DFT results

Task: estimate the r2SCAN with HSE06 band edges result for a vacant Sn site in Sr₄Hf₃SnO₁₂ (P1̄).
Answer: unpaired electrons (charge +3) 1, unpaired electrons (charge +2) 0.00, unpaired electrons (charge 0) 0.00, unpaired electrons (charge -3) 1 and unpaired electrons (charge -4) 0.00

Q: What does r2SCAN with HSE06 band edges give for N at the O position in Sc(TeO₃)F (Pnna) (crystallographic site 8e, x/a = 0.05, y/b = 0.16, z/c = 0.35)?
A: The unpaired electrons (charge +1) is 0.00, the unpaired electrons (charge 0) is 1 and the unpaired electrons (charge -1) is 0.00.

Q: What does r2SCAN with HSE06 band edges give for B at the Si position in cordierite (Mg₂Al₄Si₅O₁₈) (Wyck. 4a, frac. coords. 0 0 0.25) (remark: further charges may be stable)?
A: The unpaired electrons (charge 0) is 1 and the unpaired electrons (charge -1) is 0.00.

Q: What does r2SCAN with HSE06 band edges give for Al on Si's site in Ba2Si (Pnma)?
A: The unpaired electrons (charge 0) is 1.

Task: estimate the r2SCAN+rVV10 with HSE06 band edges result for O at the Br position in Ta₃SBr₇ (Cm) (4b site (0.18, 0.25, 0.27)).
Answer: unpaired electrons (charge +1) 0.00, unpaired electrons (charge 0) 1 and unpaired electrons (charge -1) 0.00

Q: What does r2SCAN with HSE06 band edges give for F at the O position in beta-MgMoO₄ (C2/m) (Wyckoff position 8j (0.14, 0.36, 0.61)) (remark: further charges may be stable)?
A: The unpaired electrons (charge +1) is 0.00 and the unpaired electrons (charge 0) is 1.

Q: What does r2SCAN with HSE06 band edges give for a vacant O site in Y₂Mo₃O₁₂ (Pba2) (Wyckoff position 4c at (0.01, 0.37, 0.43)) (remark: further charges may be stable)?
A: The unpaired electrons (charge +2) is 0.00, the unpaired electrons (charge +1) is 1 and the unpaired electrons (charge 0) is 0.00.

Q: What does r2SCAN with HSE06 band edges give for Mn at the Ga position in ordered GaAs₀.₂₅P₀.₇₅ (P4̄3m)?
A: The unpaired electrons (charge 0) is 4 and the unpaired electrons (charge -1) is 5.